Simulation summary

With WC, we obtain for tetragonal CdRb2F2Br2 (space group I4/mmm, #139) (using the Rb2CdF2Cl2 cell parameters) a lowest optical phonon at the zone centre (negative if imaginary) of 41.59 cm⁻¹. Calculations on monoclinic Al2RaCl8 (space group P2/c, #13) with r²SCAN+rVV10 yield a nearest neighbours (Al–Cl) of 2.14 Å and a nearest neighbours (Ra–Cl) of 3.23 Å. Calculations on hexagonal Nd5Sb3 (space group P63/mcm, #193) with r²SCAN+rVV10 yield a mean Bader charge (Nd) of 1.09 e and a mean Bader charge (Sb) of -1.79 e. With HSE06 with spin–orbit coupling, we obtain for holes in hexagonal CdCsBr3 a Seebeck coefficient at 900 K (doping 1e+18 per cm³) of 743 μV/K, a Seebeck coefficient at 900 K (doping 1e+19 per cm³) of 545 μV/K, a Seebeck coefficient at 900 K (doping 1e+20 per cm³) of 348 μV/K and a Seebeck coefficient at 900 K (doping 1e+21 per cm³) of 158 μV/K. Calculations on cubic ordered Ta0.5Nb0.5Cr2 (space group F-43m, #216) with r2SCAN yield a mean Bader basin volume (Ta) of 15.6 Å³, a mean Bader basin volume (Nb) of 14.5 Å³ and a mean Bader basin volume (Cr) of 13.0 Å³. Calculations on tetragonal TiZnCu2Te4 (space group I-42m, #121) with HSE06+D3 yield a magnetic moment of 0.00 μB per atom. With HSE06, we obtain for cubic KF (space group Pm-3m, #221) a calculated widest gap near the Fermi level of 8.569 eV and a calculated gap between filled and empty levels of 8.569 eV. When KF (rocksalt, Fm-3m) is measured, the band gap is 10.9 eV (80 K, direct, Γ15(3/2)-Γ1 interband threshold, optical absorption). With r²SCAN with HSE06 band edges, we obtain for F incorporated on the S sublattice (F_S) in monoclinic ZnCu2SiTe3S (space group Cm, #8) a transition level above valence band (+1/-1) of 0.83 eV and a transition level below conduction band (+1/-1) of 0.27 eV.